Calculated properties

Cs2CaH4 in I4/mmm, No. 139 by DFT (r2SCAN) → calculated minimum vertical gap between the valence and conduction bands 3.47 eV
TlPt2Se3 in P-3m1 by hybrid DFT (HSE06) → calculated minimum vertical gap between the valence and conduction bands 0.86 eV